Simulation summary

HSE06+D3 predicts that GeSb2Te4 (GST-124) (space group R-3m) has a total magnetic moment of 0.00 μB per formula unit.
PBE+U predicts that Li3Mn2FeO6 (space group C2/m) has a total magnetic moment of 0.00 μB per formula unit.
r2SCAN+rVV10 gives HfSiTe (space group P4/nmm) a total magnetic moment of 0.00 μB per formula unit.
r²SCAN predicts that CsPuRuO6 (space group P-1) has a total magnetic moment of 0.00 μB per formula unit.
r2SCAN0 gives Rb16CuHg7F32 (space group Pmmm) (remark: the magnetic order is undecided) a total magnetic moment of 1.00 μB per formula unit.
r²SCAN gives ZnSc9N10 (space group R3m) (remark: the magnetic order is undecided) a total magnetic moment of 0.68 μB per formula unit.
r2SCAN+rVV10 predicts that As5N2S8Br5 (space group P1) has a total magnetic moment of 0.00 μB per formula unit.
r2SCAN+D4 gives Cd5OS4 (space group I-4m2) a total magnetic moment of 0.00 μB per formula unit.
HSEsol gives Ru2Co2PtNi (space group P4/mmm) (remark: another spin order may be lower) a total magnetic moment of 7.24 μB per formula unit.
r²SCAN predicts that Tm6ReO12 (space group R-3) (remark: 4f moments left out; the magnetic order is undecided) has a total magnetic moment of 1.00 μB per formula unit.
r²SCAN gives VAuB (space group Cmcm) a total magnetic moment of 0.00 μB per formula unit.
r²SCAN gives Sc2TiCu3 (space group Cmmm) (remark: another spin order may be lower) a total magnetic moment of 1.26 μB per formula unit.
HSE06 predicts that Sr3Lu8CdO16 (space group Pm) has a total magnetic moment of 0.00 μB per formula unit.
r2SCAN+D4 predicts that GaTe (gallium(II) telluride) (space group R3m) has a total magnetic moment of 0.00 μB per formula unit.
r²SCAN gives WGaSi (space group Pbcm) a total magnetic moment of 0.00 μB per formula unit.
r2SCAN+rVV10 gives CaI2 (calcium diiodide) (space group P-3m1) a total magnetic moment of 0.00 μB per formula unit.
r²SCAN gives FePt5Bi (space group P4/mmm) a total magnetic moment of 0.00 μB per formula unit.
r²SCAN predicts that CuTcO4Br (space group P-1) has a total magnetic moment of 0.00 μB per formula unit.
r²SCAN predicts that CeHgV2O8 (space group I-4m2) has a total magnetic moment of 0.00 μB per formula unit.
PBEsol predicts that BiSc2GeO2 (space group P4/nmm) has a total magnetic moment of 0.00 μB per formula unit.
r2SCAN+U gives CaNi2O4 (space group P21/m) a total magnetic moment of 0.00 μB per formula unit.
r2SCAN+rVV10 predicts that Cs2Se3S2 (space group P212121) has a total magnetic moment of 0.00 μB per formula unit.
r²SCAN predicts that NaLuO2 (space group C2/m) has a total magnetic moment of 0.00 μB per formula unit.
TASK gives TiVNi2Si4 (space group P4/mmm) (remark: another spin order may be lower) a total magnetic moment of 1.30 μB per formula unit.
r²SCAN gives Bi2WO6 (BWO) (space group Aea2) a total magnetic moment of 0.00 μB per formula unit.
PBEsol gives La2MnCo3Ge4 (space group C222) (remark: doubtful; another spin order may be lower) a total magnetic moment of 0.77 μB per formula unit.
rev-vdW-DF2 predicts that YInTeSe (space group R3m) has a total magnetic moment of 0.00 μB per formula unit.
r2SCAN+rVV10 gives KPbPu2Cl8 (space group Pmmm) a total magnetic moment of 11.00 μB per formula unit.
HSE06+D3 gives MnB4 (space group P21/c) (remark: in its own antiferromagnetic order) a total magnetic moment of 0.00 μB per formula unit.
r²SCAN gives Ag2MnSiS4 (space group I-42m) (remark: other calculations of this phase find no net moment) a total magnetic moment of 5.00 μB per formula unit.
r²SCAN predicts that La2RuCuH2 (space group R3m) has a total magnetic moment of 0.00 μB per formula unit.
r²SCAN predicts that ZnBeTe2 (space group Pca21) has a total magnetic moment of 0.00 μB per formula unit.